LaGaTeO$_6$ [P312] (temperature: 300) was studied in Boltzmann equation in the hybrid HSE06, where its mean lattice thermal conductivity at 300 K by the Boltzmann equation in HSE06 equals 7.32 W/(m K), its lattice thermal conductivity in its worst direction at 300 K by the Boltzmann equation in HSE06 equals 6.58 W/(m K), its ratio of the best direction's lattice thermal conductivity to the worst's at 300 K by the Boltzmann equation in HSE06 equals 1.17, its mean width of the phonons, as a share of their frequency, at 300 K by the Boltzmann equation in HSE06 equals 1.45 % and its share of the lattice thermal conductivity that is tunnelling between modes at 300 K by the Boltzmann equation in HSE06 equals 2.74 %.